Calculations on tetragonal CdHgSeTe [P-4m2] with SOGGA yield a unit-cell volume of 248.2 Å³ and a number of atoms in the cell of 8. With DFT-PBEsol, we obtain for tetragonal AlScN2 [P4/nmm] a unit-cell volume (8 atoms) of 79.01 Å³. Calculations on monoclinic FeMnRb2F8 [P2_1/c] with PBE+U yield a unit-cell volume of 385.4 Å³ and a number of formula units Z of 2. Calculations on B1 strontium selenide with rSCAN yield a unit-cell volume (8 atoms) of 246.3 Å³ and a volume per atom of 30.79 Å³. With PET-OMat-S (machine-learned potential), we obtain for monoclinic Hf5LaN4 [C2/m] a unit-cell volume of 308.1 Å³, a number of atoms in the cell of 20 and a volume per atom of 15.41 Å³. Calculations on Li2O [Pn-3m] with PBEsol+SOC yield a unit-cell volume (6 atoms) of 70.84 Å³. With MACE-MPA-0 (machine-learned potential), we obtain for tetragonal GaLi2BTe4 [I-4] a unit-cell volume (16 atoms) of 436.2 Å³ and a volume per atom of 27.26 Å³. Calculations on GaIn3N4 [Imm2] with SevenNet-l3i5 (machine-learned potential) yield a unit-cell volume (16 atoms) of 231.3 Å³. With MACE-MPA-0 (machine-learned potential), we obtain for tetragonal lithium gallate [I-42d] a unit-cell volume (16 atoms) of 180.6 Å³. Calculations on HfSi5N8 [R-3m] with SevenNet-l3i5+D3(BJ) (machine-learned potential) yield a unit-cell volume (hexagonal axes) of 381.2 Å³ and a number of formula units Z of 3. Calculations on alpha-zirconium [P6_3/mmc] with DFT-PBEsol yield a unit-cell volume (2 atoms) of 44.74 Å³ and a volume per atom of 22.37 Å³. With DFT (r2SCAN), we obtain for rhombohedral strontium hexafluorosilicate [R-3] a unit-cell volume (hexagonal axes, Z = 3) of 278.6 Å³. Calculations on hexagonal PdLaAs [P-6m2] with PET-MAD-S 1.6 (machine-learned potential) yield a unit-cell volume (Z = 1) of 67.35 Å³. With DFT-PBEsol, we obtain for MnFeCoSn [Pmmm] a unit-cell volume of 52.62 Å³ and a number of atoms in the cell of 4. Calculations on rhombohedral TaHfO4 [R-3m] with DFT-PBEsol yield a unit-cell volume (hexagonal axes, 18 atoms) of 187.6 Å³. Calculations on cubic NiNdO3 [Pm-3m] with DFT-PBEsol (remark: not the ground state) yield a unit-cell volume (5 atoms) of 52.03 Å³. With MACE-MPA-0 (machine-learned potential), we obtain for triclinic Sc2Y5LaO12 [P1] a unit-cell volume of 296.8 Å³, a number of atoms in the cell of 20 and a volume per atom of 14.84 Å³. With PET-OMat-S (machine-learned potential), we obtain for tetragonal NpS2 [P4/nmm] a unit-cell volume (6 atoms) of 119.0 Å³. Calculations on orthorhombic LaV3SiBi [Pmm2] with DFT (r2SCAN) yield a unit-cell volume of 374.4 Å³ and a number of atoms in the cell of 18. With DFT (r2SCAN), we obtain for trigonal Bi2PbO6 [P-31m] a unit-cell volume of 144.7 Å³ and a number of atoms in the cell of 9. With r²SCAN+U, we obtain for LiNiCr(PO4)2 [Pc] a unit-cell volume of 268.6 Å³ and a number of atoms in the cell of 26. Calculations on tetragonal Pb4GeSe5 [I4] with SevenNet-0 (machine-learned potential) yield a unit-cell volume (Z = 2) of 583.1 Å³. Calculations on orthorhombic Al4La3 [Immm] with hybrid DFT (HSE06) yield a unit-cell volume (14 atoms) of 393.8 Å³ and a volume per atom of 28.13 Å³. With DFT (r2SCAN), we obtain for orthorhombic hafnium dihydride [Pnma] a unit-cell volume (Z = 4) of 101.5 Å³ and a volume per atom of 8.460 Å³.